Calculated properties

At the r2SCAN meta-GGA level, potassium monofluorophosphate (Pnma) shows an E above hull of 0.0 meV per atom, an atomisation energy per atom of 4.68 eV/atom and a volumetric mass density of 2.59 g cm⁻³. At the r2SCAN meta-GGA level, TlAg2AuF8 (thallium silver gold fluoride) (P-1) shows an E above hull of 32 meV per atom, an atomisation energy per atom of 3.01 eV/atom, a volumetric mass density of 7.13 g cm⁻³ and a ΔEf with SOC of -1.483 eV/atom. According to r2SCAN meta-GGA, K3Zr(SO4)F5·H2O (P21/c) has an E above hull of 2 meV per atom, an atomisation energy per atom of 4.64 eV/atom and a volumetric mass density of 2.85 g cm⁻³. According to r2SCAN meta-GGA, silver ditungstate (P-1) has an E above hull of 0.0 meV per atom, an atomisation energy per atom of 5.52 eV/atom, a volumetric mass density of 7.68 g cm⁻³ and a ΔEf with SOC of -1.734 eV/atom. At the r2SCAN meta-GGA level, GdNiBi intermetallic (F-43m) shows an E above hull of 4 meV per atom, an atomisation energy per atom of 4.37 eV/atom, a volumetric mass density of 10.32 g cm⁻³ and a ΔEf with SOC of -0.689 eV/atom. At the r2SCAN meta-GGA level, HfZnPN (R-3m) shows an E above hull of 40 meV per atom, an atomisation energy per atom of 5.08 eV/atom, a volumetric mass density of 8.07 g cm⁻³ and a ΔEf with SOC of -1.078 eV/atom. At the r2SCAN+rVV10 level, tetragonal CsAuCl3 perovskite (I4/mmm) shows an E above hull of 0.0 meV per atom, an atomisation energy per atom of 3.03 eV/atom, a volumetric mass density of 4.98 g cm⁻³ and a ΔEf with SOC of -1.320 eV/atom. At the r2SCAN+U level, TlBa2Cr2F11 (thallium barium chromium fluoride) (I4/mmm) shows an E above hull of 10 meV per atom, a volumetric mass density of 4.92 g cm⁻³ and a ΔEf with SOC of -3.380 eV/atom. At the r2SCAN+rVV10 level, K5SrNbP4 (potassium strontium niobium phosphide) (Cc) shows an E above hull of 0.0 meV per atom, an atomisation energy per atom of 3.27 eV/atom and a volumetric mass density of 2.46 g cm⁻³. According to r2SCAN meta-GGA, GdBiF6 (gadolinium bismuth fluoride) (Amm2) has an E above hull of 22 meV per atom, an atomisation energy per atom of 4.94 eV/atom, a volumetric mass density of 7.66 g cm⁻³ and a ΔEf with SOC of -3.411 eV/atom. According to r2SCAN+rVV10, C14H16O4 (P-1) has an E above hull of 187 meV per atom, an atomisation energy per atom of 4.87 eV/atom and a volumetric mass density of 1.41 g cm⁻³. At the r2SCAN meta-GGA level, Li2NpPuS4 (P2/m) shows an E above hull of 17 meV per atom, an atomisation energy per atom of 4.73 eV/atom, a volumetric mass density of 5.99 g cm⁻³ and a ΔEf with SOC of -1.857 eV/atom.